Computed values

Compound	Space group	Theory	Result
Na2SiO3	C2/m	DFT (r2SCAN)	volume of the conventional unit cell (Z = 4) 227.3 Å³
Sb4Se3	R-3m	r2SCAN+D4	volume of the conventional unit cell (hexagonal axes) 1205 Å³; number of atoms in the cell 42
orthorhombic BaI2	-	MACE-MPA-0 (machine-learned potential)	cell volume (Z = 4) 531.6 Å³
GaAl2P2Sb	I-4m2	vdW-DF-cx	unit cell volume (Z = 2) 284.0 Å³; volume per atom 23.67 Å³